Calculated properties

| compound | method | result |
|---|---|---|
| Ga0.5Al0.5Sb/gallium antimonide, (110) orientation, at the in-plane lattice constant of GaSb | HSE06 with spin–orbit coupling | conduction band offset of GaSb with respect to Ga0.5Al0.5Sb -0.352 eV; valence band offset of Ga0.5Al0.5Sb with respect to GaSb -0.207 eV; calculated band gap Eg of Ga0.5Al0.5Sb 1.152 eV; calculated band gap Eg of GaSb 0.593 eV |
| Ga0.25In0.75P/Al0.8125In0.1875P, (001) orientation, at the in-plane lattice constant of GaAs | HSE06 with spin–orbit coupling | conduction band offset of Al0.8125In0.1875P with respect to Ga0.25In0.75P -0.029 eV; valence band offset of Ga0.25In0.75P with respect to Al0.8125In0.1875P 0.453 eV; calculated band gap Eg of Ga0.25In0.75P 1.615 eV; calculated band gap Eg of Al0.8125In0.1875P 2.039 eV |